Simulation summary

| crystal | symmetry | theory | isochoric heat capacity CV at T = 50 K [J/(mol K)] | isochoric heat capacity CV at T = 100 K [J/(mol K)] | isochoric heat capacity CV at T = 200 K [J/(mol K)] | isochoric heat capacity CV at T = 298 K [J/(mol K)] | isochoric heat capacity CV at T = 600 K [J/(mol K)] | isochoric heat capacity CV at T = 1000 K [J/(mol K)] |
|---|---|---|---|---|---|---|---|---|
| Co2Ba2ClF7 | P21/m, no. 11 | r2SCAN+U | 70 | 157 | 240 | 269 | 292 | 296 |
| CaCrO4 (calcium chromate(VI)) | I41/a, no. 88 | DFT (r2SCAN) | 16.2 | 49.8 | 88.8 | 109.2 | 135.0 | 144.0 |
| Rb3PtH5 | P4/mbm | DFT (r2SCAN) | 75.6 | 99.0 | 124.2 | 144.9 | 182.7 | 203.4 |
| CuCaO2 | Cmcm, no. 63 | DFT (r2SCAN) | 11.2 | 36.4 | 67.6 | 81.6 | 94.4 | 97.6 |